r²SCAN+rVV10 gives amorphous Si50La33B17 oxide (remark: a learned potential made the glass) a harmonic heat capacity (100 K) of 0.215 J/(g K), a harmonic heat capacity (150 K) of 0.310 J/(g K), a harmonic heat capacity (200 K) of 0.386 J/(g K), a harmonic heat capacity (250 K) of 0.447 J/(g K), a harmonic heat capacity (300 K) of 0.498 J/(g K) and a harmonic heat capacity (400 K) of 0.573 J/(g K).
r²SCAN+rVV10 predicts that Sn5Sb4As [I4/mmm] has a states at Fermi level with spin-orbit coupling of 0.35 per eV per atom.
BLYP predicts that MgTiPtZn [F-43m] (remark: doubtful: it includes the strain energy of another functional's geometry) has an energy of formation of -0.66 eV/atom.
r²SCAN gives Sc5Fe2Te2 [Cmcm] a volume of 21.4 Å³/atom.
HSE06 predicts that Ag2AlAsSe4 [I-4] has a theoretical band gap of 1.48 eV.
r²SCAN gives Au3In2Bi [Cmcm] a plasma frequency of 5.40 eV, a rms Fermi velocity of 8.88 ×10⁵ m/s, a resistivity times mean free path of 15.9 ×10⁻¹⁶ Ω m², a lowest plasma frequency of 4.99 eV, a highest plasma frequency of 5.66 eV and a resistivity times mean free path along best axis of 13.9 ×10⁻¹⁶ Ω m².
r²SCAN predicts that Sc2Zr10Ga4C7Br [R3m] has a volume of 16.3 Å³/atom.
HSE06 gives CsRbPtSe2 [Imm2] a theoretical least direct gap of 2.63 eV, a theoretical band gap with spin-orbit coupling of 2.02 eV and a theoretical least direct gap with spin-orbit coupling of 2.60 eV.
r²SCAN gives Pd2AuBi2 [P4/mbm] a field gradient Vzz (Pd) of 3.40 ×10²¹ V/m², a field gradient's asymmetry (Pd) of 0.02, a quadrupole coupling size (Pd) of 54.2 MHz, a highest NQR line (Pd) of 16.3 MHz, a field gradient Vzz (Bi) of 26.6 ×10²¹ V/m² and a field gradient's asymmetry (Bi) of 0.48.
r²SCAN+rVV10 gives Hf (10-11) grown on Sr2Ta2O7 (010) a shortest distance across of 2.02 Å and an interface dipole of 1.08 eV.
r²SCAN+rVV10 gives interstitial Ni (Ni_i) in Ga2SiTe [I-42d] a binding energy of one added Ni atom of -1.12 eV, a volume that one added Ni atom takes up of 3.5 Å³ and a change of the cell's net moment with one Ni atom added of 0.00 μB.
r²SCAN+rVV10 gives Cd3Te2S [P3m1] a field gradient Vzz (S) of -2.82 ×10²¹ V/m², a field gradient's asymmetry (S) of 0.00, a quadrupole coupling size (S) of 4.74 MHz and a highest NQR line (S) of 2.37 MHz.
r²SCAN predicts that Zr6RuGe2 [P-62m] has a unscreened plasma energy of free electrons of 3.14 eV, a least unscreened plasma energy over polarisations of 2.60 eV, a lowest plasmon of 17.50 eV, a plasmonic quality −ε1/ε2 at 633 nm of 0.07, a sunlight absorbed by an opaque piece of 41 % and a daylight through a 10 nm film of 24 %.
r²SCAN shifted to the HSE06 gap predicts that Na2(IO3)(OH) [Pmn2_1] has a refractive index at long wavelengths of 1.77, an electronic permittivity of 3.14, a refractive index at 589 nm of 1.81, a birefringence at long wavelengths of 0.135, a birefringence at 589 nm of 0.147 and a Abbe number of 28.
r²SCAN+rVV10 predicts that the 119Sn Mössbauer spectrum of Ca2MgSnCl8 [P2/m] has an isomer shift against CaSnO3 or SnO2 (Sn) of 4.41 mm/s, a quadrupole splitting (Sn) of -0.32 mm/s, a field gradient Vzz (Sn) of 3.78 ×10²¹ V/m² and a field gradient's asymmetry (Sn) of 0.26.
r²SCAN+U+rVV10 gives MnI2 [P-3m1] a field gradient Vzz (Mn) of -0.057 ×10²¹ V/m², a field gradient's asymmetry (Mn) of 0.00, a quadrupole coupling size (Mn) of 0.458 MHz, a highest NQR line (Mn) of 0.137 MHz, a field gradient Vzz (I) of -4.23 ×10²¹ V/m² and a field gradient's asymmetry (I) of 0.00.